| compound | space group | theory | remark | result | measured |
|---|---|---|---|---|---|
| orthorhombic Zn$_{3}$CdSe$_{4}$ | Pmn2$_{1}$, #31 | r²SCAN+rVV10 | - | mass density 5.44 g/cm^3; energy above the convex hull of competing phases 8 meV atom⁻¹; cohesive energy per atom 2.94 eV/atom | - |
| C8O4Te2 | Pca21 | r²SCAN+D3(BJ) | - | mass density 3.068 g/cm^3; average nearest-neighbor distance 1.378 Å; cell length a 15.49 Å; lattice constant b 6.097 Å; unit-cell parameter c 9.517 Å; mean Te-site bond distance (CN = 2) 2.072 Å | - |
| monoclinic TaZr$_{2}$Te$_{6}$ | C2/m, #12 | vdW-DF3-opt2 | - | mass density 7.34 g/cm^3; energy above the convex hull of competing phases 27 meV atom⁻¹; density of states at the Fermi level 0.45 per eV per atom | - |
| ordered inverse spinel SnZn$_{2}$O$_{4}$ | P4$_{1}$22, #91 | r²SCAN+rVV10 | - | mass density 6.48 g/cm^3; energy above the convex hull of competing phases 3 meV atom⁻¹; cohesive energy per atom 4.39 eV/atom | SnZn2O4 (spinel, Fd-3m): density 6.393 g/cm³ (X-ray density) |
| triclinic W$_{9}$PoO$_{30}$ | P$\bar{1}$, #2 | r²SCAN+U | - | mass density 7.40 g/cm^3; energy above the convex hull of competing phases 43 meV atom⁻¹ | - |
| monoclinic TcSn$_{3}$Hg$_{4}$Ag$_{8}$Se$_{16}$ | Cm, #8 | r²SCAN+rVV10 | - | mass density 6.46 g/cm^3; energy above the convex hull of competing phases 74 meV atom⁻¹; cohesive energy per atom 2.99 eV/atom | - |
| triclinic LiNa$_{2}$H$_{3}$I$_{2}$ClBr$_{3}$ | P1, #1 | PBEsol | - | mass density 2.884 g/cm^3; average nearest-neighbor distance 1.982 Å; cell length a 7.290 Å; lattice constant b 7.557 Å; unit-cell parameter c 7.740 Å; mean Li–neighbor distance (4 nearest neighbors) 2.597 Å | - |
| HfTi2C3 | Immm | r2SCAN | - | mass density 7.83 g/cm^3; energy above the convex hull of competing phases 49 meV atom⁻¹; cohesive energy per atom 7.40 eV/atom; density of states at the Fermi level 0.13 per eV per atom | - |
| Hg4MnIn2Te8 | I-4m2 | r²SCAN+rVV10 | - | mass density 6.82 g/cm^3; energy above the convex hull of competing phases 5 meV atom⁻¹; cohesive energy per atom 2.43 eV/atom | - |
| monoclinic FeDyGe$_{2}$O$_{7}$ | C2/m, #12 | r²SCAN+U | elastically unstable | mass density 5.81 g/cm^3 | - |
| orthorhombic OsSrSi$_{2}$ | Cmcm, #63 | r2SCAN | - | mass density 6.80 g/cm^3; energy above the convex hull of competing phases 109 meV atom⁻¹; cohesive energy per atom 5.23 eV/atom; density of states at the Fermi level 0.34 per eV per atom | - |
| NiSc2O5 | P-1 | r²SCAN+U | - | mass density 4.22 g/cm^3; energy above the convex hull of competing phases 88 meV atom⁻¹ | - |